First-principles data

vdW-DF-cx run on zircon-type YAsO4 (space group I41/amd) finished: formation energy per atom = -2.5 eV/atom